[r²SCAN+rVV10] Cs2Li4SrGe24P24 [P4/m, no. 83]: conventional cell volume (55 atoms) = 1272 Å³, volume per atom = 23.12 Å³
[r2SCAN meta-GGA] MgPt2Ga [I4/mmm]: volume of the unit cell (Z = 2) = 119.4 Å³
[rev-vdW-DF2] tetragonal uranium disilicide: unit cell volume (Z = 4) = 214.6 Å³
[r2SCAN meta-GGA] Mg13Se7S6 [R-3m]: volume of the conventional unit cell (hexagonal axes) = 1492 Å³, number of formula units Z = 3
[r²SCAN+rVV10] RbPdSe [C2/m, no. 12]: volume of the conventional unit cell (Z = 4) = 341.8 Å³, volume per atom = 28.48 Å³
[DFT-LDA] TaRuO4 [Cmmm, no. 65]: conventional cell volume (Z = 2) = 128.8 Å³
[HSE06 hybrid DFT] Y2V2O7 [Fd-3m, no. 227]: volume of the conventional unit cell (88 atoms) = 989.1 Å³
[PET-MAD-S 1.6 (machine-learned potential)] In3AlSbP3 [Pmm2]: volume of the unit cell = 211.7 Å³, number of atoms in the cell = 8
[PET-OMAD-S (machine-learned potential)] Ti2WAl5 [Pmm2, no. 25]: unit cell volume (8 atoms) = 122.7 Å³
[r2SCAN meta-GGA] InGa3PBi3 [Amm2, no. 38]: volume of the conventional unit cell (16 atoms) = 483.9 Å³
[PET-MAD-S 1.6 (machine-learned potential)] Sr2MgS3 [P-3m1, no. 164]: unit cell volume = 144.1 Å³, number of atoms in the cell = 6
[r2SCAN meta-GGA] Pb2TeO5 [C2/c, no. 15]: unit-cell volume = 474.9 Å³, number of formula units Z = 4, volume per atom = 14.84 Å³
[r²SCAN+rVV10] RbBr2 [I4/mmm]: unit cell volume (Z = 4) = 457.2 Å³
[r²SCAN+rVV10] InTe2 [Pmma, no. 51]: cell volume (Z = 8) = 851.5 Å³, volume per atom = 35.48 Å³
[PET-OMat-S (machine-learned potential)] AlHfC2 [P-6m2, no. 187]: unit cell volume (Z = 1) = 53.52 Å³
[r²SCAN+rVV10] Ca2SnI6 [P-3m1, no. 164]: volume of the conventional unit cell = 363.4 Å³, number of atoms in the cell = 9
[optB88-vdW] MoTc7As15Te [Pm, no. 6]: cell volume (24 atoms) = 439.2 Å³
[DFT (PBE)] α-beryllium dichloride: cell volume V = 357.7 Å³, number of atoms in the cell = 12
[DFT (PBEsol)] SrPtP6 [C2/m, no. 12]: unit cell volume (Z = 2) = 332.0 Å³
[DFT (PBEsol)] GaAl3As4 [Amm2]: volume of the conventional unit cell = 365.9 Å³, number of formula units Z = 2
[r2SCAN meta-GGA] MgHg4O5 [I4/m, no. 87]: cell volume = 275.9 Å³, number of formula units Z = 2
[rMS-RPBEl] AgAuCuZn [Pmmm]: volume of the conventional unit cell (4 atoms) = 59.61 Å³
[r²SCAN+rVV10] YAuTeS [P3m1, no. 156]: unit-cell volume (4 atoms) = 106.8 Å³
[r2SCAN meta-GGA] GeW2Si3O14 [P2]: volume of the unit cell = 614.4 Å³, number of atoms in the cell = 40